First-principles data

compound & symmetry & system & functional & remark & result \\
\hline
Cu3(SeO3)2F2 & C2/m & - & r2SCAN+rVV10 & - & hole DOS mass mdh 19 m_e; effective density of states at the valence band edge at room temperature 2.1e+21 cm^-3; E(VB) − E(VB−1) in the spin channel of the valence-band maximum 0.00 eV \\
Zr2AlN & R-3m & - & MS0 & - & heat of formation -1.1 eV atom⁻¹ \\
Ga3AlP2As2 & P3m1 & +2.4% uniaxial strain along [1-100] & r2SCAN+D3(BJ)-ATM & doubtful & mean clamped-ion dielectric constant 9.588; directionally averaged long-wavelength refractive index 3.096 \\
Fm-3m Li2O(111) on R-3m YOF(0001) & - & - & r2SCAN+rVV10 & - & separation work 0.322 J m⁻²; minimum distance across the interface d_min 2.14 angstrom; interface dipole Δ -0.107 eV \\
DyCo4B4 & P42/nmc & - & r2SCAN & - & electric field gradient Vzz at Co -2.16 ×10²¹ V/m²; electric field gradient asymmetry η at the cobalt nucleus 0.80; absolute value of eQV_zz/h at the cobalt nucleus 21.9 MHz; highest Co NQR frequency 4.38 MHz; electric field gradient Vzz at B -0.60 ×10²¹ V/m²; electric field gradient asymmetry η at the boron nucleus 0.30 \\
Hf3Si2 on Si(001), with segregated In & - & - & r2SCAN with HSE06 band edges & this method failed its lab check & n-type Schottky barrier height 0.30 eV; p-type Schottky barrier height 0.82 eV \\
Zr2Ru & P-3m1 & on the lattice of Ta2Ru & TPSS & - & density of electronic states g(E) within roughly 0.2 eV on either side of the Fermi level 1.075 states/eV per atom \\
La5Ir2Au2 & Cmce & - & r2SCAN & - & mean La Bader volume 23.1 Å3; mean Ir Bader volume 29.6 Å3; mean Au Bader volume 35.6 Å3 \\
a-C76H11Si13 (2.265 g/cc) & - & - & r2SCAN+rVV10 & a learned potential made the glass & Cahill minimum lattice thermal conductivity at room temperature 1.7 W m⁻¹ K⁻¹; Cahill–Pohl κ_min in the high-temperature limit 2.8 W m⁻¹ K⁻¹; P-wave velocity VP 10.4 km/s; vT 6.20 km/s \\
monoclinic BiO2(100)/c-BN(110) heterostructure & - & - & r2SCAN+rVV10 with HSE06 band edges & - & band offset VBM(BiO2) − VBM(BN) 1.80 eV; band offset CBM(BiO2) − CBM(BN) -1.69 eV \\
La2Ru2Ir3B4 & Fmmm & recoil-free γ-ray resonance absorption by ruthenium-99 & r2SCAN & - & ruthenium isomer shift referenced to metallic ruthenium -0.30 mm/s; ruthenium nuclear quadrupole coupling e²Qq 0.46 mm/s; electric field gradient Vzz at Ru 5.95 ×10²¹ V/m²; electric field gradient asymmetry η at the ruthenium nucleus 0.31 \\
Cs4Nb3Si4O17 & C2/m & - & r2SCAN & - & opposite-spin valence band edge below the VBM 3.72 eV; energy of the other spin channel's band edge above the conduction band minimum 0.16 eV \\
amorphous B69N31 at 2.935 g/cm³ & - & - & r2SCAN+rVV10 & a learned potential made the glass; this method failed its lab check; its conductivities tend to be low & Allen–Feldman thermal conductivity κAF at room temperature 2.13 W m⁻¹ K⁻¹; thermal diffusivity D at room temperature 0.815 mm²/s \\
BaSrAg & C2/m & - & r2SCAN & - & calculated E_gap 0.0 eV \\
YPt6Cu6 & Immm & - & r2SCAN & - & interband imaginary permittivity ε″ at 0.5 eV 94; interband imaginary permittivity ε″ at 0.75 eV 50; interband imaginary permittivity ε″ at 1 eV 53; interband imaginary permittivity ε″ at 1.25 eV 37; interband imaginary permittivity ε″ at 1.5 eV 28; interband imaginary permittivity ε″ at 2 eV 22 \\
CsCdTlCl6 & P312 & - & PBEsol & - & softest optical mode frequency at q = 0 (negative if unstable) 41.22 1/cm; mean clamped-ion dielectric constant 2.987; directionally averaged long-wavelength refractive index 1.728 \\